Calculations on ordered In0.6Ga0.4P(010) surface in #44 (10.1 Å film) with DFT (LDA) yield a surface electron affinity of 4.2 eV.

With r2SCAN+rVV10, we obtain for the (10-110) surface of TlTbS2 in R-3m (ending in S over TlTb, from the bulk band edges) (remark: 4f levels left out) a surface electron affinity of 3.0 eV.

With DFT (r2SCAN), we obtain for the (0001) surface of BeB12C2 in R-3m (ending in 3 B over C, from the bulk band edges) a surface electron affinity of 5.0 eV.

With DFT (r2SCAN), we obtain for ordered Sc0.125Ga0.875N(001) surface in #8 (outermost layer ScGaN2, subsurface Ga2N2, from the bulk band edges) a surface electron affinity of 1.8 eV.

Calculations on a (010) slab of scandium aluminum niobium oxide Sc2AlNbO7 in #8 (4.4 Å film) with HSEsol yield a surface electron affinity of 1.5 eV.

Calculations on MgGa2SiAs4(110) surface in #121 (outermost layer MgSiAs2, subsurface As, from the bulk band edges) with hybrid DFT (HSE06) yield a surface electron affinity of 3.8 eV.

Calculations on huntite-type YSc3(BO3)4(11-23) surface (outermost layer O, subsurface half a layer of B, Y, O (out of 3 O), O, O, half a layer of Sc, B, O, 2 O, half a layer of O and Sc, from the bulk band edges) with DFT (r2SCAN) yield a surface electron affinity of 2.0 eV.

Calculations on a (001) slab of yttrium selenide YSe2 in #14 (outermost layer YSe2, subsurface YSe2, from the bulk band edges) with DFT (r2SCAN) yield a surface electron affinity of 4.4 eV.

With hybrid DFT (HSE06), we obtain for ordered Sn0.875Ge0.125O2(110) surface in #71 (outermost layer 4 O, subsurface 4 Sn, from the bulk band edges) a surface electron affinity of 6.5 eV.

With hybrid DFT (HSE06), we obtain for the (010) surface of BaSr2O3 in Immm (ending in BaSr2O3 over BaSr2O3, from the bulk band edges) a surface electron affinity of 0.2 eV.

With HSEsol+SOC, we obtain for the (010) surface of HfO2 in Pbcn (11.4 Å film) a surface electron affinity of 2.3 eV. Experimentally, HfO2 (phase not stated) has a surface electron affinity of 2.5 eV.

With DFT (r2SCAN), we obtain for the (010) surface of ZnInON in Pmc21 (ending in InO over ZnN, from the bulk band edges) a surface electron affinity of 4.7 eV.

Calculations on the (001) surface of SrCrO4 in P21/c (ending in O over 2 O, from the bulk band edges) with DFT (r2SCAN) yield a surface electron affinity of 4.7 eV.

With DFT (r2SCAN), we obtain for CuAlSeS(011) surface in #24 (outermost layer Cu, subsurface S, from the bulk band edges) a surface electron affinity of 3.5 eV.

With hybrid DFT (HSE06), we obtain for the (100) surface of Ge7Si9 in Pm (ending in Ge3Si over GeSi3, from the bulk band edges) a surface electron affinity of 4.1 eV.

With hybrid DFT (HSE06), we obtain for KNH2SO3(010) surface in #57 (outermost layer 2 O, subsurface 2 H, from the bulk band edges) a surface electron affinity of 1.1 eV.